In2AgSbTe2 (space group Cmc21, no. 36), Ag-site Dy by r2SCAN+rVV10 with HSE06 band edges (remark: further charges may be stable; 4f levels left out) -> E(0/2+) - E<sub>VBM</sub> 0.36 eV, E<sub>CBM</sub> - E(0/2+) 0.11 eV
orthorhombic CaSiN<sub>2</sub>, point defect Si<sub>i</sub> by hybrid DFT (HSE06) -> E(2+/4+) - E<sub>VBM</sub> 1.76 eV, E<sub>CBM</sub> - E(2+/4+) 2.99 eV, E(0/2+) - E<sub>VBM</sub> 2.47 eV, E<sub>CBM</sub> - E(0/2+) 2.28 eV, E(1−/0) - E<sub>VBM</sub> 2.64 eV, E<sub>CBM</sub> - E(1−/0) 2.11 eV
chalcopyrite BeGeP<sub>2</sub>, point defect Pm<sub>Ge</sub> by r2SCAN with HSE06 band edges (remark: 4f levels left out) -> E(0/1+) - E<sub>VBM</sub> 0.16 eV, E<sub>CBM</sub> - E(0/1+) 1.46 eV
tetragonal ordered InAs<sub>0.5</sub>P<sub>0.5</sub> (space group P-4m2), point defect O<sub>P</sub> by hybrid DFT (HSE06) -> E(0/1+) - E<sub>VBM</sub> 0.88 eV, E<sub>CBM</sub> - E(0/1+) 0.00 eV